Calculated properties

La2Pt4Si3Sb in P-4m2 by DFT-r2SCAN -> colour CIELAB (L*) 74, colour CIELAB (a*) 2, colour CIELAB (b*) 3, colour CIELAB (C*) 3
Sr2AuSb in Fm-3m by DFT-PBEsol -> formation energy -0.91 eV/atom
Y2CrO6 in C2/c by r2SCAN + SOC -> valence spin splitting 0.00 meV, valence spin splitting coefficient α 0.00 eV Å, conduction spin splitting 0.00 meV, conduction spin splitting coefficient α 0.00 eV Å
ilmenite-type zinc metagermanate in R-3 by DFT-HSE06 -> formation energy -1.68 eV/atom
Mg2CdZnO4 in P-4m2 by DFT-PBEsol -> formation energy -1.96 eV/atom
YAG (yttrium aluminum garnet), r2SCAN-optimized structure by HISS -> calculated band gap 7.13 eV [measured: band gap 6.5 eV]
hexagonal YSi2(10-10)/AgInTe2(001) by r2SCAN+rVV10 with HSE06 band edges (remark: this method failed a lab check: a barrier's change between two metals on one substrate) -> electron barrier 0.40 eV, hole barrier 0.40 eV
Zr2Pd2Ag2InAl in P-4m2 by WC -> density of states within about 0.2 eV of the Fermi level 0.426 states/eV per atom
Ca3MgAl in Pm-3m by DFT-r2SCAN -> field gradient Vzz (Mg) -0.95 ×10²¹ V/m², field gradient's asymmetry (Mg) 0.00, quadrupole coupling size (Mg) 4.59 MHz, highest NQR line (Mg) 1.38 MHz, field gradient Vzz (Al) -3.14 ×10²¹ V/m², field gradient's asymmetry (Al) 0.00
Y6BiAs2Te3 in C2/m by r2SCAN+rVV10 -> elastic constant (C44) 73.1 GPa, elastic constant (C55) 36.4 GPa, elastic constant (C66) 31.9 GPa, elastic constant (C15) 17.1 GPa, elastic constant (C25) -9.0 GPa, elastic constant (C35) -6.4 GPa
In4SnBi in Pmma by DFT-r2SCAN -> states at Fermi level with spin-orbit coupling 0.43 per eV per atom
Au4B in R-3m by DFT-r2SCAN -> volume 16.3 Å³/atom